DFT results

[DFT (PBEsol)] AlCuHg2Te4 in Pmn2_1: cell volume = 489.0 Å³, number of formula units Z = 2
[PBE0] calcium scandate in Cmcm: cell volume = 331.0 Å³, number of atoms in the cell = 28
[DFT (PBEsol)] HfRh3Zr2 in Immm: cell volume = 209.6 Å³, number of atoms in the cell = 12, volume per atom = 17.47 Å³
[r2SCAN meta-GGA] Ga37Nb9Ti9Zn17 in Immm: cell volume = 2177 Å³, number of atoms in the cell = 144, volume per atom = 15.12 Å³
[r2SCAN meta-GGA] SnMg3O4 in P-4m2: cell volume (Z = 1) = 107.8 Å³
[vdW-DF3-opt1] Hg8S6SeTe in Pm: cell volume = 437.9 Å³, number of formula units Z = 1, volume per atom = 27.37 Å³
[SevenNet-0 (machine-learned potential)] lithium gallium oxide in I-42d: cell volume (16 atoms) = 179.9 Å³, volume per atom = 11.25 Å³
[DFT (PBEsol)] Li5AgCl6 in P-3m1: cell volume = 203.6 Å³, number of formula units Z = 1
[DFT-LDA] Al4Cr in Im-3m: cell volume (Z = 2) = 173.8 Å³
[PET-OMAD-S (machine-learned potential)] MgRhTiTl in F-43m: cell volume (16 atoms) = 267.9 Å³, volume per atom = 16.75 Å³
[r2SCAN meta-GGA] Cu3La in R-3m: cell volume (hexagonal axes) = 223.5 Å³, number of formula units Z = 3
[DFT (PBEsol)] Ge8Si3Sn3 in Cm: cell volume = 684.7 Å³, number of formula units Z = 2, volume per atom = 24.45 Å³